First-principles data

[r2SCAN+SOC] Rh3InPbS2 (R-3m) (remark: The undoped crystal's own electrons and holes change the coefficient by 10 μV/K or more up to 10²¹ per cm³ at 300 K, up to 10²¹ at 600 K and up to 10²¹ at 900 K, and the second set's often at heavier doping and lower temperature too. Those values, of which some even have their sign reversed, hang on the overlap, and on giving electrons and holes the same relaxation time. r2SCAN can close a real gap. HSE06 gives these bands no gap): undoped Seebeck coefficient at 300 K in the density-of-states scattering model = 20 μV/K, undoped Seebeck coefficient at 600 K in the density-of-states scattering model = 46 μV/K, undoped Seebeck coefficient at 900 K in the density-of-states scattering model = 47 μV/K
[r2SCAN+SOC] SeS (C2): undoped Seebeck coefficient at 900 K in the density-of-states scattering model = -292 μV/K
[r2SCAN+SOC] SrCuTeF (P4/nmm): undoped Seebeck coefficient at 900 K in the density-of-states scattering model = -823 μV/K
[r2SCAN+SOC] PbO2 (Pnma) (remark: The undoped crystal's own electrons and holes change the coefficient by 10 μV/K or more up to 10²¹ per cm³ at 300 K, up to 10²¹ at 600 K and up to 10²¹ at 900 K, and the second set's often at heavier doping and lower temperature too. Those values, of which some even have their sign reversed, hang on the overlap, and on giving electrons and holes the same relaxation time. r2SCAN can close a real gap): undoped Seebeck coefficient at 300 K in the density-of-states scattering model = -40 μV/K, undoped Seebeck coefficient at 600 K in the density-of-states scattering model = -33 μV/K, undoped Seebeck coefficient at 900 K in the density-of-states scattering model = -31 μV/K
[r2SCAN+SOC] CaBiO3 (P2_1/c) (remark: The undoped crystal's own electrons and holes change the coefficient by 10 μV/K or more up to 10¹⁹ per cm³ at 900 K, and the second set's often at heavier doping and lower temperature too. Those values hang on the gap, and on giving electrons and holes the same relaxation time. r2SCAN usually makes a gap too narrow. HSE06 gives these bands a gap of 1.44 eV): undoped Seebeck coefficient at 600 K in the density-of-states scattering model = -680 μV/K, undoped Seebeck coefficient at 900 K in the density-of-states scattering model = -439 μV/K
[r2SCAN+SOC] Ag5VS4F2 (Amm2) (remark: The undoped crystal's own electrons and holes change the coefficient by 10 μV/K or more up to 10¹⁹ per cm³ at 600 K and up to 10²⁰ at 900 K, and the second set's often at heavier doping and lower temperature too. Those values hang on the gap, and on giving electrons and holes the same relaxation time. r2SCAN usually makes a gap too narrow. HSE06 gives these bands a gap of 1.10 eV): undoped Seebeck coefficient at 300 K in the density-of-states scattering model = -554 μV/K, undoped Seebeck coefficient at 600 K in the density-of-states scattering model = -287 μV/K, undoped Seebeck coefficient at 900 K in the density-of-states scattering model = -191 μV/K
[HSE06+SOC] LiSrN (P4_2/mmc): undoped Seebeck coefficient at 600 K in the density-of-states scattering model = -967 μV/K, undoped Seebeck coefficient at 900 K in the density-of-states scattering model = -652 μV/K
[r2SCAN+SOC] Th3N4 (R-3m): undoped Seebeck coefficient at 900 K in the density-of-states scattering model = 194 μV/K
[HSE06+SOC] ZrSn2Se4 (Pbam): undoped Seebeck coefficient at 600 K in the density-of-states scattering model = 468 μV/K, undoped Seebeck coefficient at 900 K in the density-of-states scattering model = 225 μV/K
[r2SCAN+SOC] cubic vacancy-ordered double perovskite Rb2SnI6 (remark: The undoped crystal's own electrons and holes change the coefficient by 10 μV/K or more up to 10¹⁹ per cm³ at 300 K, up to 10²⁰ at 600 K and up to 10²⁰ at 900 K, and the second set's often at heavier doping and lower temperature too. Those values, of which some even have their sign reversed, hang on the gap, and on giving electrons and holes the same relaxation time. r2SCAN usually makes a gap too narrow. HSE06 gives these bands a gap of 0.56 eV): undoped Seebeck coefficient at 300 K in the density-of-states scattering model = -263 μV/K, undoped Seebeck coefficient at 600 K in the density-of-states scattering model = -163 μV/K, undoped Seebeck coefficient at 900 K in the density-of-states scattering model = -128 μV/K
[r2SCAN+SOC] Cu2O (Cmcm) (remark: The undoped crystal's own electrons and holes change the coefficient by 10 μV/K or more up to 10¹⁸ per cm³ at 600 K and up to 10¹⁹ at 900 K, and the second set's often at heavier doping and lower temperature too. Those values, of which some even have their sign reversed, hang on the gap, and on giving electrons and holes the same relaxation time. r2SCAN usually makes a gap too narrow. HSE06 gives these bands a gap of 1.89 eV): undoped Seebeck coefficient at 600 K in the density-of-states scattering model = -521 μV/K, undoped Seebeck coefficient at 900 K in the density-of-states scattering model = -401 μV/K
[r2SCAN+SOC] GeSi2As3 (C2/m) (remark: The undoped crystal's own electrons and holes change the coefficient by 10 μV/K or more up to 10¹⁸ per cm³ at 900 K, and the second set's often at heavier doping and lower temperature too. Those values hang on the gap, and on giving electrons and holes the same relaxation time. r2SCAN usually makes a gap too narrow. HSE06 gives these bands a gap of 1.24 eV): undoped Seebeck coefficient at 600 K in the density-of-states scattering model = -237 μV/K, undoped Seebeck coefficient at 900 K in the density-of-states scattering model = -62 μV/K